DFT results

At the r²SCAN+SOC level, mobile electrons in RuSe2 (space group Pa-3, #205) (remark: The undoped crystal's own electrons and holes change the coefficient by 10 μV/K or more up to 10¹⁸ per cm³ at 600 K and up to 10¹⁹ at 900 K, and the second set's often at heavier doping and lower temperature too. Those values hang on the gap, and on giving electrons and holes the same relaxation time. r2SCAN usually makes a gap too narrow. HSE06 gives these bands a gap of 1.24 eV) shows a thermopower at 900 K for a doping level of 1e+18 cm⁻³ of -206 μV/K, a thermopower at 900 K for a doping level of 1e+19 cm⁻³ of -214 μV/K and a thermopower at 900 K for a doping level of 1e+20 cm⁻³ of -128 μV/K.
At the r²SCAN+SOC level, positive charge carriers (holes) in Li5NbO5 (space group C2/c, #15) shows a thermopower at 900 K for a doping level of 1e+18 cm⁻³ of 861 μV/K, a thermopower at 900 K for a doping level of 1e+19 cm⁻³ of 663 μV/K, a thermopower at 900 K for a doping level of 1e+20 cm⁻³ of 464 μV/K and a thermopower at 900 K for a doping level of 1e+21 cm⁻³ of 266 μV/K.
At the HSE06+SOC level, mobile electrons in SrSiF6 (space group R-3m, #166) shows a thermopower at 900 K for a doping level of 1e+18 cm⁻³ of -548 μV/K, a thermopower at 900 K for a doping level of 1e+19 cm⁻³ of -351 μV/K and a thermopower at 900 K for a doping level of 1e+20 cm⁻³ of -167 μV/K.
According to r²SCAN+SOC, positive charge carriers (holes) in BiRe2O6 (space group C2/c, #15) (remark: The undoped crystal's own electrons and holes change the coefficient by 10 μV/K or more up to 10²¹ per cm³ at 300 K, up to 10²¹ at 600 K and up to 10²¹ at 900 K, and the second set's often at heavier doping and lower temperature too. Those values, of which some even have their sign reversed, hang on the overlap, and on giving electrons and holes the same relaxation time. r2SCAN can close a real gap. HSE06 gives these bands no gap) has a thermopower at 900 K for a doping level of 1e+18 cm⁻³ of -11 μV/K, a thermopower at 900 K for a doping level of 1e+19 cm⁻³ of -11 μV/K, a thermopower at 900 K for a doping level of 1e+20 cm⁻³ of -12 μV/K and a thermopower at 900 K for a doping level of 1e+21 cm⁻³ of -18 μV/K.
According to HSE06+SOC, positive charge carriers (holes) in PtGeSe (space group Pca21, #29) has a thermopower at 900 K for a doping level of 1e+18 cm⁻³ of 492 μV/K, a thermopower at 900 K for a doping level of 1e+19 cm⁻³ of 499 μV/K, a thermopower at 900 K for a doping level of 1e+20 cm⁻³ of 309 μV/K and a thermopower at 900 K for a doping level of 1e+21 cm⁻³ of 135 μV/K.
According to r²SCAN+SOC, mobile electrons in YF3 (space group P63/m, #176) has a thermopower at 900 K for a doping level of 1e+18 cm⁻³ of -784 μV/K, a thermopower at 900 K for a doping level of 1e+19 cm⁻³ of -586 μV/K, a thermopower at 900 K for a doping level of 1e+20 cm⁻³ of -390 μV/K and a thermopower at 900 K for a doping level of 1e+21 cm⁻³ of -219 μV/K.
At the r²SCAN+SOC level, mobile electrons in BaTaVO6 (space group P3, #143) (remark: The electrons are so heavy that they may hop rather than move in bands, which the calculation assumes) shows a thermopower at 900 K for a doping level of 1e+18 cm⁻³ of -887 μV/K, a thermopower at 900 K for a doping level of 1e+19 cm⁻³ of -688 μV/K, a thermopower at 900 K for a doping level of 1e+20 cm⁻³ of -490 μV/K and a thermopower at 900 K for a doping level of 1e+21 cm⁻³ of -291 μV/K.
At the r²SCAN+SOC level, positive charge carriers (holes) in T-YNbO4 shows a thermopower at 900 K for a doping level of 1e+18 cm⁻³ of 846 μV/K, a thermopower at 900 K for a doping level of 1e+19 cm⁻³ of 648 μV/K, a thermopower at 900 K for a doping level of 1e+20 cm⁻³ of 449 μV/K and a thermopower at 900 K for a doping level of 1e+21 cm⁻³ of 251 μV/K.
According to HSE06+SOC, electrons in BaAl2Si3O4N4 (space group Cmc21) has a thermopower at 900 K for a doping level of 1e+18 cm⁻³ of -565 μV/K, a thermopower at 900 K for a doping level of 1e+19 cm⁻³ of -368 μV/K, a thermopower at 900 K for a doping level of 1e+20 cm⁻³ of -182 μV/K and a thermopower at 900 K for a doping level of 1e+21 cm⁻³ of -51 μV/K.
At the r²SCAN+SOC level, mobile electrons in Ba2Ca2P2Se (space group I4/mmm, #139) (remark: The undoped crystal's own electrons and holes change the coefficient by 10 μV/K or more up to 10¹⁹ per cm³ at 900 K, and the second set's often at heavier doping and lower temperature too. Those values hang on the gap, and on giving electrons and holes the same relaxation time. r2SCAN usually makes a gap too narrow. HSE06 gives these bands a gap of 1.00 eV) shows a thermopower at 900 K for a doping level of 1e+18 cm⁻³ of -257 μV/K, a thermopower at 900 K for a doping level of 1e+19 cm⁻³ of -340 μV/K and a thermopower at 900 K for a doping level of 1e+20 cm⁻³ of -175 μV/K.
At the HSE06+SOC level, positive charge carriers (holes) in RbSb4F13 (space group I4/m, #87) (remark: The holes are so heavy that they may hop rather than move in bands, which the calculation assumes) shows a thermopower at 900 K for a doping level of 1e+18 cm⁻³ of 846 μV/K, a thermopower at 900 K for a doping level of 1e+19 cm⁻³ of 648 μV/K, a thermopower at 900 K for a doping level of 1e+20 cm⁻³ of 450 μV/K and a thermopower at 900 K for a doping level of 1e+21 cm⁻³ of 253 μV/K.
At the HSE06+SOC level, positive charge carriers (holes) in Cd2P2O7 (space group P-1, #2) shows a thermopower at 900 K for a doping level of 1e+18 cm⁻³ of 789 μV/K, a thermopower at 900 K for a doping level of 1e+19 cm⁻³ of 591 μV/K, a thermopower at 900 K for a doping level of 1e+20 cm⁻³ of 393 μV/K and a thermopower at 900 K for a doping level of 1e+21 cm⁻³ of 198 μV/K.